{"compound": "titanium hafnium oxide (Ti3HfO)", "space_group": "Pm-3m", "method": "PBEsol+DMFT", "γ [mJ/(mol K²)]": 9.765}
{"compound": "Cu2O2F", "space_group": "I4/mmm", "method": "DFT (r2SCAN)", "hull distance [meV atom⁻¹]": 162, "atomisation energy per atom [eV per atom]": 3.73, "density of states at the Fermi level [per eV per atom]": 0.34, "unrenormalized Sommerfeld coefficient γ0 [mJ/(mol K²)]": 4.00, "volumetric mass density [g cm⁻³]": 4.36}
{"compound": "intermetallic TiTa5Ir2", "space_group": "P-4m2", "method": "DFT (r2SCAN)", "hull distance [meV atom⁻¹]": 0.0, "atomisation energy per atom [eV per atom]": 7.91, "density of states at the Fermi level [per eV per atom]": 0.51, "unrenormalized Sommerfeld coefficient γ0 [mJ/(mol K²)]": 9.60, "volumetric mass density [g cm⁻³]": 16.6, "ΔEf with SOC [eV per atom]": -0.590}
{"compound": "yttrium magnesium iron carbide (Y2MgFeC)", "space_group": "P4/mmm", "method": "DFT (r2SCAN)", "hull distance [meV atom⁻¹]": 57, "atomisation energy per atom [eV per atom]": 4.65, "density of states at the Fermi level [per eV per atom]": 0.70, "unrenormalized Sommerfeld coefficient γ0 [mJ/(mol K²)]": 8.20, "volumetric mass density [g cm⁻³]": 4.60}
{"compound": "rubidium zinc fluoride (Rb3Zn2F8)", "space_group": "R-3m", "method": "DFT (r2SCAN)", "hull distance [meV atom⁻¹]": 114, "atomisation energy per atom [eV per atom]": 3.48, "density of states at the Fermi level [per eV per atom]": 0.91, "unrenormalized Sommerfeld coefficient γ0 [mJ/(mol K²)]": 27.8, "volumetric mass density [g cm⁻³]": 3.86}
{"compound": "intermetallic SrAgSn", "space_group": "Pnma", "method": "DFT (r2SCAN)", "hull distance [meV atom⁻¹]": 33, "atomisation energy per atom [eV per atom]": 3.19, "density of states at the Fermi level [per eV per atom]": 0.54, "unrenormalized Sommerfeld coefficient γ0 [mJ/(mol K²)]": 3.81, "volumetric mass density [g cm⁻³]": 6.40, "ΔEf with SOC [eV per atom]": -0.547}
{"compound": "silver bismuth manganese sulfide (Ag2BiMnS4)", "space_group": "Pmn21", "method": "DFT (r2SCAN)", "hull distance [meV atom⁻¹]": 89, "atomisation energy per atom [eV per atom]": 3.27, "density of states at the Fermi level [per eV per atom]": 0.30, "unrenormalized Sommerfeld coefficient γ0 [mJ/(mol K²)]": 5.60, "volumetric mass density [g cm⁻³]": 5.20, "ΔEf with SOC [eV per atom]": -0.349}
{"compound": "intermetallic Nb6MoCr", "space_group": "I4/mmm", "method": "DFT (r2SCAN)", "hull distance [meV atom⁻¹]": 69, "atomisation energy per atom [eV per atom]": 5.93, "density of states at the Fermi level [per eV per atom]": 0.99, "unrenormalized Sommerfeld coefficient γ0 [mJ/(mol K²)]": 18.72, "volumetric mass density [g cm⁻³]": 8.60}
{"compound": "Ni3In7 with Zn on 7 of 14 In sites", "method": "DFT (r2SCAN)", "remark": "it fails the test of stability", "ΔV/V on formation from the elements [%]": -4.20, "formation energy (E_form) [eV/atom]": -0.0682, "energy above the convex hull of competing phases [eV/atom]": 0.13}
{"compound": "Co5PdNi2", "space_group": "R3m", "method": "PBEsol+DMFT", "γ [mJ/(mol K²)]": 112.80}
{"compound": "MgAs2O6", "space_group": "P-31m", "method": "PET-OMAD-S (machine-learned potential)", "entropy at 298.15 K [J/(mol K)]": 129.87}
{"compound": "intermetallic IrAu2Zn8", "space_group": "Immm", "method": "DFT (r2SCAN)", "hull distance [meV atom⁻¹]": 5, "atomisation energy per atom [eV per atom]": 2.56, "density of states at the Fermi level [per eV per atom]": 0.26, "unrenormalized Sommerfeld coefficient γ0 [mJ/(mol K²)]": 6.7, "volumetric mass density [g cm⁻³]": 11.05, "ΔEf with SOC [eV per atom]": -0.220}
{"compound": "palladium nickel aluminum phosphide (PdNi4AlP)", "space_group": "P4/mmm", "method": "PBEsol+DMFT", "γ [mJ/(mol K²)]": 3.542}
{"compound": "intermetallic Co3Ni2(11-20) surface", "space_group": "R-3m", "system": "film 4.9 angstroms in thickness", "method": "PBEsol+DMFT", "γ [mJ/(mol K²)]": 114.25}
{"compound": "Co3Ni3Cu", "space_group": "P63/m", "method": "PBEsol+DMFT", "γ [mJ/(mol K²)]": 159.81}
{"compound": "intermetallic Mg4NiIr", "space_group": "P4/mmm", "method": "DFT (r2SCAN)", "hull distance [meV atom⁻¹]": 74, "atomisation energy per atom [eV per atom]": 3.31, "density of states at the Fermi level [per eV per atom]": 0.36, "unrenormalized Sommerfeld coefficient γ0 [mJ/(mol K²)]": 5.10, "volumetric mass density [g cm⁻³]": 5.79, "ΔEf with SOC [eV per atom]": -0.197}